## ScOI (C2/m, no. 12), T = 300 K
r²SCAN+rVV10 results
50% quantile of the κL-weighted phonon frequency distribution: 61 cm^-1
90% quantile of the κL-weighted phonon frequency distribution: 432 cm^-1